Simulation summary

We ran WC on Rb₄I₃F [Pm3̄m] (remark: doubtful: it includes the strain energy of another functional's geometry) and found that its energy of mixing from RbI and RbF in the Fm-3m structure is 134.8 meV/atom.